Calculated properties

According to r²SCAN, monoclinic samarium oxymolybdate has a κ$_{L}$ along a at 300 K (BTE, r2SCAN) of 2.61 W/(m K), a κ$_{lat}$,b (300 K, BTE, r2SCAN) of 2.36 W/(m K), a κ$_{ph}$ ∥ c (300 K, BTE, r2SCAN) of 3.28 W/(m K), a phonon mean free path at 50% cumulative lattice thermal conductivity at 300 K (BTE, r2SCAN) of 23.1 nm, a directionally averaged lattice thermal conductivity κ$_{l}$ at 300 K for a monoisotopic composition (Peierls–Boltzmann equation, r2SCAN) of 2.78 W/(m K) and a r2SCAN BTE 4ph share of heat-carrying phonon scattering at T = 300 K of 4.9 %.

At the r²SCAN level, K4Zn7Sn6Sb10 (R3m) shows a κ$_{L}$ along a at 300 K (BTE, r2SCAN) of 0.93 W/(m K), a κ$_{lat}$,b (300 K, BTE, r2SCAN) of 0.93 W/(m K), a κ$_{ph}$ ∥ c (300 K, BTE, r2SCAN) of 0.94 W/(m K), a phonon mean free path at 50% cumulative lattice thermal conductivity at 300 K (BTE, r2SCAN) of 45.9 nm, a directionally averaged lattice thermal conductivity κ$_{l}$ at 300 K for a monoisotopic composition (Peierls–Boltzmann equation, r2SCAN) of 0.94 W/(m K) and a r2SCAN BTE 4ph share of heat-carrying phonon scattering at T = 300 K of 17.0 %.

At the r2SCAN+rVV10 level, Cd$_{4}$Te$_{3}$S (Pmm2, no. 25) shows a κ$_{L}$ along a at 300 K (BTE, r2SCAN) of 3.64 W/(m K), a κ$_{lat}$,b (300 K, BTE, r2SCAN) of 3.05 W/(m K), a κ$_{ph}$ ∥ c (300 K, BTE, r2SCAN) of 3.03 W/(m K), a phonon mean free path at 50% cumulative lattice thermal conductivity at 300 K (BTE, r2SCAN) of 131.7 nm, a directionally averaged lattice thermal conductivity κ$_{l}$ at 300 K for a monoisotopic composition (Peierls–Boltzmann equation, r2SCAN) of 3.27 W/(m K) and a r2SCAN BTE 4ph share of heat-carrying phonon scattering at T = 300 K of 28.2 %.

According to r²SCAN, gamma-magnesium orthogermanate has a κ$_{L}$ along a at 300 K (BTE, r2SCAN) of 34.25 W/(m K), a κ$_{lat}$,b (300 K, BTE, r2SCAN) of 34.25 W/(m K), a κ$_{ph}$ ∥ c (300 K, BTE, r2SCAN) of 34.25 W/(m K), a phonon mean free path at 50% cumulative lattice thermal conductivity at 300 K (BTE, r2SCAN) of 116.6 nm, a directionally averaged lattice thermal conductivity κ$_{l}$ at 300 K for a monoisotopic composition (Peierls–Boltzmann equation, r2SCAN) of 35.78 W/(m K) and a r2SCAN BTE 4ph share of heat-carrying phonon scattering at T = 300 K of 3.0 %.

According to r²SCAN, Ti$_{3}$Sn$_{7}$O$_{20}$ (Cmmm, no. 65) has a κ$_{L}$ along a at 300 K (BTE, r2SCAN) of 15.37 W/(m K), a κ$_{lat}$,b (300 K, BTE, r2SCAN) of 14.57 W/(m K), a κ$_{ph}$ ∥ c (300 K, BTE, r2SCAN) of 18.60 W/(m K), a phonon mean free path at 50% cumulative lattice thermal conductivity at 300 K (BTE, r2SCAN) of 58.1 nm, a directionally averaged lattice thermal conductivity κ$_{l}$ at 300 K for a monoisotopic composition (Peierls–Boltzmann equation, r2SCAN) of 16.55 W/(m K) and a r2SCAN BTE 4ph share of heat-carrying phonon scattering at T = 300 K of 4.1 %.

According to r²SCAN, BeGeAsP (Cc, no. 9) has a κ$_{L}$ along a at 300 K (BTE, r2SCAN) of 47.30 W/(m K), a κ$_{lat}$,b (300 K, BTE, r2SCAN) of 46.65 W/(m K), a κ$_{ph}$ ∥ c (300 K, BTE, r2SCAN) of 50.25 W/(m K), a phonon mean free path at 50% cumulative lattice thermal conductivity at 300 K (BTE, r2SCAN) of 408.2 nm, a directionally averaged lattice thermal conductivity κ$_{l}$ at 300 K for a monoisotopic composition (Peierls–Boltzmann equation, r2SCAN) of 51.90 W/(m K) and a r2SCAN BTE 4ph share of heat-carrying phonon scattering at T = 300 K of 5.0 %.

At the r²SCAN level, MgMnTeO$_{6}$ (P312, no. 149) (remark: without scattering by spins) shows a κ$_{L}$ along a at 300 K (BTE, r2SCAN) of 16.37 W/(m K), a κ$_{lat}$,b (300 K, BTE, r2SCAN) of 16.37 W/(m K), a κ$_{ph}$ ∥ c (300 K, BTE, r2SCAN) of 6.65 W/(m K), a directionally averaged lattice thermal conductivity κ$_{l}$ at 300 K for a monoisotopic composition (Peierls–Boltzmann equation, r2SCAN) of 13.46 W/(m K) and a r2SCAN Boltzmann-transport lattice thermal conductivity κ$_{l}$ along the best-conducting direction at 300 K of 16.37 W/(m K).

According to r²SCAN, GeSiO$_{4}$ (I$\bar{4}$, no. 82) has a κ$_{L}$ along a at 300 K (BTE, r2SCAN) of 13.17 W/(m K), a κ$_{lat}$,b (300 K, BTE, r2SCAN) of 13.17 W/(m K), a κ$_{ph}$ ∥ c (300 K, BTE, r2SCAN) of 8.99 W/(m K), a phonon mean free path at 50% cumulative lattice thermal conductivity at 300 K (BTE, r2SCAN) of 20.0 nm, a directionally averaged lattice thermal conductivity κ$_{l}$ at 300 K for a monoisotopic composition (Peierls–Boltzmann equation, r2SCAN) of 11.88 W/(m K) and a r2SCAN BTE 4ph share of heat-carrying phonon scattering at T = 300 K of 40.0 %.